Compound, Symmetry, Method, Electron effective mass [m_e]
Mg₂KRb₂F₇, I4/mmm, r2SCAN, 0.60